Simulation summary

According to DFT (r2SCAN), HfZr2MoN4 [C2] has a unit cell volume of 368.8 Å³ and a number of atoms in the cell of 32.